First-principles data

At the HSE06 level, NaPoSeS in I-4m2 (1/1 superlattice) (remark: doubtful) shows an electronic DOS in a window of about ±0.4 eV centered on the Fermi energy of 0.166 states/eV per atom.

According to r2SCAN+rVV10, Pt$_{2}$BrCl in R3m has an E$_{hull}$ of 3 meV per atom, a cohesion energy of 4.11 eV atom⁻¹, a density ρ of 10.11 g/cc and a ΔE$_{f}$ with SOC of -0.326 eV atom⁻¹.

According to r2SCAN, Ta$_{2}$LaBa$_{3}$O$_{9}$ in P-3m1 has an interband contribution to ε$_{2}$ at 3 eV of 0.16 and an interband contribution to ε$_{2}$ at 5 eV of 1.1.

At the r2SCAN level, Au$_{2}$PdSr$_{5}$ in I4/mcm shows a lightness in the CIE L*a*b* color space of 82, a CIELAB a* (+ red, − green) of -2, a b* (CIELAB color) of 16 and a metric chroma C*$_{ab}$ of 16.